Simulation summary

HSE run on Y2Se3 (space group C2/m) finished: magnetic moment per formula unit = 0.00 μB
rVV10 run on C15 ZrMo2 finished: total magnetic moment = 0.00 μB/formula unit
r²SCAN run on La3Si2 (space group P4/mbm) finished: net moment = 0.73 μB/formula unit
r²SCAN run on zinc-blende aluminum nitride finished: magnetic moment per formula unit = 0.00 μB